MoPd6Pt [Amm2] was studied in r2SCAN, where its conventional cell volume (16 atoms) equals 239.0 Å³ and its volume per atom equals 14.94 Å³.
Within PET-OMAD-S (machine-learned potential), alpha-AlH3 is found to have a conventional cell volume (hexagonal axes, 24 atoms) of 193.1 Å³.
AlGaP2Te6Se2 [P1] was studied in PET-OMat-S (machine-learned potential), where its conventional cell volume equals 393.8 Å³ and its number of formula units Z equals 1.
Within HISS, WRu2Ni [I4/mmm] (remark: doubtful: it relaxed to a cell whose proportions differ from the given one's by over 8%) is found to have a conventional cell volume (Z = 2) of 105.0 Å³.
Pt5Au [P4/mmm] was studied in optB88-vdW, where its conventional cell volume equals 96.71 Å³ and its number of formula units Z equals 1.
Within r2SCAN, Zr4TaC4 [I4/m] is found to have a conventional cell volume (18 atoms) of 252.6 Å³.
D022 MoAl3 was studied in PBEsol, where its conventional cell volume (8 atoms) equals 119.2 Å³.
Within r2SCAN+U, MgMo2O2(PO4)2 [P1] is found to have a conventional cell volume of 187.8 Å³, a number of atoms in the cell of 15 and a volume per atom of 12.52 Å³.
η-Fe2C was studied in optB88-vdW, where its conventional cell volume (6 atoms) equals 56.46 Å³.
CsAuPuS3 [Cmcm] was studied in r2SCAN+rVV10, where its conventional cell volume equals 645.6 Å³ and its number of formula units Z equals 4.
LaCuZnGa2 [I-4m2] was studied in PBEsol, where its conventional cell volume equals 184.0 Å³ and its number of atoms in the cell equals 10.
Ca3Ag2Ga [P4/mmm] was studied in HISS, where its conventional cell volume equals 156.4 Å³ and its number of atoms in the cell equals 6.
Cu2Sb [Fm-3m] was studied in BEEF-vdW, where its conventional cell volume equals 231.3 Å³ and its number of atoms in the cell equals 12.
Within r2SCAN+D3(BJ)-ATM, Sr4RhAg [C2/c] is found to have a conventional cell volume (Z = 4) of 831.5 Å³.
LiCl [Pm-3n] was studied in PBE, where its conventional cell volume (Z = 6) equals 312.0 Å³.
Within WC, hcp Ag [P63/mmc] is found to have a conventional cell volume of 33.51 Å³ and a number of atoms in the cell of 2.
Within rSCAN, chalcopyrite MgSiP2 [I-42d] is found to have a conventional cell volume (16 atoms) of 331.6 Å³.
MgZn5SSe5 [Cm] was studied in PBEsol, where its conventional cell volume equals 513.7 Å³ and its number of atoms in the cell equals 24.
Within r2SCAN, Cu3CdTi4O12 [Im-3] is found to have a conventional cell volume (40 atoms) of 402.8 Å³.
Ga2TeSe [P63mc] was studied in r2SCAN+rVV10, where its conventional cell volume equals 219.8 Å³ and its number of formula units Z equals 2.
Mg2TmMn9 [P63/mmc] was studied in PBE, where its conventional cell volume equals 343.0 Å³, its number of formula units Z equals 2 and its volume per atom equals 14.29 Å³.
InOCl [Pmmn] was studied in r2SCAN+rVV10, where its conventional cell volume equals 116.2 Å³, its number of formula units Z equals 2 and its volume per atom equals 19.36 Å³.
InAlSe2 [I4/mcm] was studied in HSE06, where its conventional cell volume equals 418.6 Å³, its number of formula units Z equals 4 and its volume per atom equals 26.16 Å³.
Ta2WB4 [Immm] was studied in PBEsol, where its conventional cell volume (Z = 2) equals 140.1 Å³ and its volume per atom equals 10.01 Å³.